Computed values

Within r2SCAN meta-GGA, Ca2GeP2 [Cmc21] is found to have a switching energy barrier ΔE (upper limit) of 100 meV per atom, an upper bound on the polar well depth of 100 meV per atom and an energy of the nonpolar reference structure relative to the polar phase of 100 meV per atom.
Within r2SCAN meta-GGA, WMoO6 [Amm2] is found to have a switching energy barrier ΔE (upper limit) of 74.4 meV per atom, an upper bound on the polar well depth of 74.4 meV per atom and an energy of the nonpolar reference structure relative to the polar phase of 74.4 meV per atom.
Within r2SCAN meta-GGA, Mg₂N₃P [Cmc2₁] is found to have a switching energy barrier ΔE (upper limit) of 204 meV per atom, an upper bound on the polar well depth of 204 meV per atom, an upper limit of the intrinsic coercive field of 55.8 MV/cm and an energy of the nonpolar reference structure relative to the polar phase of 204 meV per atom.
Within r2SCAN meta-GGA, Ti3SnO8 [P2] is found to have a switching energy barrier ΔE (upper limit) of 80.2 meV per atom, an upper bound on the polar well depth of 80.2 meV per atom, an upper limit of the intrinsic coercive field of 96.3 MV/cm and an energy of the nonpolar reference structure relative to the polar phase of 80.2 meV per atom.